DFT results

A chemically disordered alloy of W₃.₇₅Nb₁.₂₅Si₃ (I4/mcm) was studied in r2SCAN, where its ΔHf equals -0.30 eV/atom. NaBiMnCl₆ (P3̄1c) was studied in r2SCAN+U+rVV10, where its ΔHf equals -1.52 eV/atom. Within r2SCAN, delafossite CuNbN₂ is found to have a ΔHf of -0.58 eV/atom. V₃SiC (Pnma) was studied in r2SCAN, where its ΔHf equals -0.66 eV/atom. Zr₄FeNi (I422) was studied in PET-OMat-S (machine-learned potential), where its ΔHf equals -0.23 eV/atom. Within r2SCAN, ordered Na₀.₅Rb₀.₅TaS₂ (P3̄m1) is found to have a ΔHf of -1.32 eV/atom. Within r2SCAN, MgPdAu₄ (C2/m) is found to have a ΔHf of -0.33 eV/atom. MgCuO₂ (Cmme) was studied in r2SCAN, where its ΔHf equals -1.81 eV/atom. WRu₂Ir (Cmcm) was studied in r2SCAN+SOC, where its ΔHf equals -0.24 eV/atom. Ti3Co2Cu (P4/mmm) was studied in r2SCAN, where its ΔHf equals -0.28 eV/atom. Within MACE-MPA-0 (machine-learned potential), Cd3Hg3S4Se2 (P3m1) is found to have a ΔHf of -0.40 eV/atom. Within r2SCAN+rVV10, Ge₃SiTe₅ (P3m1) is found to have a ΔHf of -0.01 eV/atom.